Formula, Symmetry, System, Theory, Remark, Result
VNiRuAl, "F-43m, cubic", -, r2SCAN, -, V/N 13 Å³ per atom
InRhF6, "C2/m, monoclinic", -, rVV10, -, K0 49 GPa
film of P6_3/m Ba4Ta2O9(0001) on Pn-3m Cu2O(111), -, -, r²SCAN+rVV10 with HSE06 band edges, -, band offset VBM(Ba4Ta2O9) − VBM(Cu2O) -1.74 eV; band offset CBM(Ba4Ta2O9) − CBM(Cu2O) 1.91 eV
AgCuScSe3, "Cmcm, orthorhombic", -, r²SCAN+rVV10, -, ⟨ε2^inter⟩ (800–2500 nm) 9.9
Ag2HgSiSe2S2, C2, "(100) surface, ending in half a plane of Ag over Se", r2SCAN, -, tensile surface stress τ averaged over in-plane directions 0.0 N/m
Ag5Pd5Sn2, "Pmmm, orthorhombic", -, r2SCAN, -, electronic density of states near the Fermi level (within about 0.4 eV) 0.327 states/eV per atom
MgHfO3(11-26) slab, "R3c, rhombohedral", -, r2SCAN, -, surface energy σ 1.9 J/m²
LaCrTeO6, "P-31c, trigonal", -, r²SCAN+U, without LO-TO splitting, highest optical phonon frequency at Γ 728 cm⁻¹
TiIrZn, "Cmcm, orthorhombic", -, r2SCAN, -, average Bader volume of Ti 9.8 Å^3; average Bader volume of Ir 23.0 Å^3; average Bader volume of Zn 12.4 Å^3
Sr4NiSn8, "Pmm2, orthorhombic", -, r2SCAN, -, EFG Vzz (Ni) -3.03 ×10²¹ V/m²; EFG asymmetry (Ni) 0.18; magnitude of the Ni quadrupole coupling constant 11.9 MHz; position of the highest-frequency peak in the nickel NQR spectrum 5.98 MHz
Ba3Zn2Sb2As2, "C2/m, monoclinic", -, r²SCAN+rVV10, -, V/N 30 Å³ per atom
Ta2Nb5Sn, "I4/mmm, tetragonal", -, r2SCAN, -, Ta 5d PDOS at EF (states/eV/Ta atom) 0.83; Nb 4d PDOS at EF (states/eV/Nb atom) 1.13; Sn 5s PDOS at EF (states/eV/Sn atom) 0.085; Sn 5p PDOS at EF (states/eV/Sn atom) 0.34
Rb2Na(CO3)2, "R-3m, rhombohedral", -, r2SCAN, -, volume-specific absorption cross-section σ_abs/V of a small sphere in H₂O (400–700 nm) 3.5 μm²/μm³; volume-specific absorption cross-section σ_abs/V of a small sphere in H₂O (700–1350 nm) 3.8 μm²/μm³
La2SbP, P4/mmm, -, r²SCAN+rVV10, -, Re εr at 633 nm wavelength 7.9; ε″(633 nm) 8.6
Cu2IrAl3, "P4/mmm, tetragonal", -, SevenNet-l3i5 (machine-learned potential), -, ΔHf -0.5 eV/atom
Mg3ZnAl12, "P4/mmm, tetragonal", -, r2SCAN, -, zinc 3d occupation number per atom 9.9; DOS-weighted average of E − EF over occupied Zn 3d states -7.90 eV; aluminum 3p occupation number per atom 2.3; DOS-weighted average of E − EF over occupied Al 3p states -4.00 eV